DFT results

crystal; symmetry; theory; result
Cs2LiBr3; Cmcm; r2SCAN+rVV10; volume of the conventional unit cell (Z = 4) 848.2 Å³
Ge4Si; I-4m2; PET-OMat-S (machine-learned potential); "conventional cell volume 462.0 Å³; number of atoms in the cell 20; volume per atom 23.10 Å³"
SrNi9P5; P63/mmc; r2SCAN; "volume of the unit cell 386.1 Å³; number of atoms in the cell 30; volume per atom 12.87 Å³"
Co2NiPd3; P3m1; EAM (force field); unit-cell volume (6 atoms) 79.04 Å³
Li4Co3NiO8; R-3m; LDA; "unit cell volume (hexagonal axes) 370.7 Å³; number of atoms in the cell 48"
Ta₂RuTiPb₄O₁₂; I4/mmm, no. 139; MACE-MPA-0 (machine-learned potential); "unit-cell volume 533.0 Å³; number of atoms in the cell 40"
Cu3Zn(OH)6Cl2; P-3m1; r2SCAN+rVV10; volume of the conventional unit cell (18 atoms) 191.7 Å³
Tl₂MgBaCl₆; R-3, no. 148; PBEsol; "volume of the unit cell (hexagonal axes) 899.4 Å³; number of atoms in the cell 30"